{"formula": "TaFeNi2", "sg": "P4/mmm, #123", "xc": "r2SCAN+rVV10", "mean density of states in a window of roughly ±0.2 eV centred on E_F [states/eV per atom]": 0.428, "Fermi-surface average of v_F [10⁵ m/s]": 2.567, "electron spin polarization in an energy window around E_F [%]": -88.93, "largest on-site spin moment [Bohr magnetons]": 1.467}
{"formula": "Hf3NbC3N", "sg": "Amm2", "xc": "BEEF-vdW", "mean density of states in a window of roughly ±0.2 eV centred on E_F [states/eV per atom]": 0.279}
{"formula": "Ti3Cu (110)", "sg": "P4/mmm, #123", "case": "8.1 Å thick layer", "xc": "DFT-LDA", "mean density of states in a window of roughly ±0.2 eV centred on E_F [states/eV per atom]": 1.516}
{"formula": "Ni5CuAl4", "sg": "P4/mmm", "xc": "DFT-LDA", "mean density of states in a window of roughly ±0.2 eV centred on E_F [states/eV per atom]": 0.453}